Computed values

Q: What does r2SCAN with HSE06 band edges give for a magnesium substitutional on copper (Mg$_{Cu}$) in stannite Cu$_2$CdGeSe$_4$ [I$\bar{4}$2m] (remark: further charges may be stable)?
A: The E(1+/0) - E$_{VBM}$ is 0.84 eV and the E$_{CBM}$ - E(1+/0) is 0.01 eV.

Q: What does HSE give for antisite gallium on the calcium sublattice (Ga$_{Ca}$) in orthorhombic CaGa$_2$Se$_4$ [Fddd] (on the 8a site, fractional coordinates 0.12, 0.12, 0.12) (remark: further charges may be stable)?
A: The E(1+/1-) - E$_{VBM}$ is 0.97 eV and the E$_{CBM}$ - E(1+/1-) is 2.07 eV.

Task: estimate the HSE result for an arsenic vacancy (V$_{As}$) in monoclinic Zn$_2$Si$_2$SbAs$_3$ [C2] (4c site (0.25, 0.27, 0.74)) (remark: further charges may be stable).
Answer: E(1+/1-) - E$_{VBM}$ 0.51 eV, E$_{CBM}$ - E(1+/1-) 0.87 eV, E(1-/2-) - E$_{VBM}$ 1.12 eV and E$_{CBM}$ - E(1-/2-) 0.26 eV

Q: What does r2SCAN with HSE06 band edges give for a fluorine substitutional on sulfur (F$_{S}$) in monoclinic Cu$_6$Zn$_3$Sn$_3$Se$_4$S$_8$ [Cm] (4b position, fractional coordinates 0.21, 0.24, 0.93) (remark: further charges may be stable)?
A: The E(1+/1-) - E$_{VBM}$ is 0.60 eV and the E$_{CBM}$ - E(1+/1-) is 0.33 eV.

Task: estimate the DD-RSH-CAM result for a silicon interstitial (Si$_{i}$) in andalusite (Al$_2$SiO$_5$).
Answer: E(4+/2+) - E$_{VBM}$ 3.60 eV, E$_{CBM}$ - E(4+/2+) 5.79 eV, E(2+/1+) - E$_{VBM}$ 6.66 eV, E$_{CBM}$ - E(2+/1+) 2.74 eV, E(1+/0) - E$_{VBM}$ 6.87 eV and E$_{CBM}$ - E(1+/0) 2.53 eV

Task: estimate the r2SCAN with HSE06 band edges result for F on O's site in LiScO2 [I41/amd] (remark: further charges may be stable).
Answer: E(1+/0) - E$_{VBM}$ 5.34 eV and E$_{CBM}$ - E(1+/0) 0.41 eV

Q: What does HSE give for a nitrogen substitutional on selenium (N$_{Se}$) in monoclinic As$_2$Se$_3$ (4e (0.13, 0.62, 0.6))?
A: The E(1+/1-) - E$_{VBM}$ is 0.62 eV and the E$_{CBM}$ - E(1+/1-) is 1.45 eV.

Q: What does r2SCAN+rVV10 with HSE06 band edges give for a chlorine interstitial (Cl$_{i}$) in triclinic CdCON$_2$H$_4$Cl$_2$ [P$\bar{1}$]?
A: The E(1+/1-) - E$_{VBM}$ is 1.80 eV and the E$_{CBM}$ - E(1+/1-) is 3.45 eV.